Calculated properties

| crystal | symmetry | method | remark | result |
|---|---|---|---|---|
| titanium niobium nitride (TiNb2N3) | No. 187 | DFT (r2SCAN) | - | cell volume (6 atoms) 62.89 Å³ |
| sodium telluride (Na2Te5) | No. 12 | hybrid DFT (HSE06) | - | unit cell volume 476.1 Å³; number of atoms in the cell 14; volume per atom 34.01 Å³ |
| NbAl intermetallic | No. 67 | DFT (r2SCAN) | - | unit cell volume (Z = 4) 135.0 Å³ |
| barium zinc vanadium oxide (Ba2ZnV2O8) | No. 14 | DFT (LDA) | - | cell volume 741.5 Å³; number of atoms in the cell 52 |
| Be2SeS | P-42c | DFT (r2SCAN) | - | conventional cell volume (16 atoms) 253.1 Å³ |
| ScBi3O4S2 | Amm2 | MACE-MPA-0 (machine-learned potential) | - | volume of the unit cell (Z = 2) 343.3 Å³ |
| strontium copper oxide (SrCuO4) | No. 2 | MACE-MPA-0 (machine-learned potential) | doubtful: it relaxed to a cell whose proportions differ from the given one's by over 8% | unit cell volume (12 atoms) 169.2 Å³ |
| As3Ga3In3P2Sb | No. 1 | MACE-MPA-0+D3(BJ) (machine-learned potential) | - | unit cell volume (12 atoms) 308.7 Å³ |
| O7RaSi2V | No. 139 | r²SCAN+U | - | cell volume 585.2 Å³; number of formula units Z 4 |
| rubidium mercury oxide (Rb4Hg2O) | No. 12 | DFT (PBEsol) | - | cell volume (Z = 2) 526.8 Å³ |
| BeCdSn2As4 | I-42m | r²SCAN+rVV10 | - | volume of the conventional unit cell 395.2 Å³; number of formula units Z 2 |
| Cu2PdGa | P4/mmm | DFT (r2SCAN) | - | conventional cell volume (Z = 1) 52.04 Å³; volume per atom 13.01 Å³ |